r2SCAN and HSE06 gives Cu3Mo2O9 (Pnma) an optical permittivity ε_opt of 3.79, a real part of the refractive index of 1.95, a n_max − n_min of 0.115, a reflectance R (hν < Eg) of 0.103, an electronic polarizability of 22.3 Å³ per formula unit and a wavenumber of the highest-lying longitudinal polar phonon of 1013 cm⁻¹.
r²SCAN predicts that monoclinic ordered ZrGe₀.₂₅Si₀.₇₅ (Pm) has an average Zr Bader charge of 1.34 e, an average Ge Bader charge of -1.36 e and an average Si Bader charge of -1.34 e.
PBE0 gives cryolite-type potassium hexafluoroyttrate (P2₁/c) a computed minimum direct band gap of 9.47 eV.
r2SCAN+rVV10 predicts that triclinic C₂₀H₁₃ClO₃ (P1̄) has a convex hull distance ΔE_hull of 232 meV/atom, an E_coh of 5.38 eV/atom and a ρ of 1.50 g/cc.
r²SCAN gives orthorhombic Hf₂ZrCo₃ (Cmmm) a CIE L* of 72, a CIELAB a* of 2, a CIE 1976 b* coordinate of -6 and a C* of 6.
r2SCAN+rVV10 gives EuPtBr6 (C2/c) a site-projected magnetic moment of Eu of 6.77 μ_B and a site-projected magnetic moment of Pt of 0.08 μ_B.
r²SCAN predicts that hexagonal ScCuIn (P6̄m2) has a computed bandgap of 0.00 eV.
r2SCAN+rVV10 predicts that I4₁/a SrZnF₄ (001) on a Fm3̄m MgS (100) substrate has an ideal work of separation of 1.30 J/m², a shortest film–substrate distance of 1.96 Å and an interface dipole of 0.728 eV.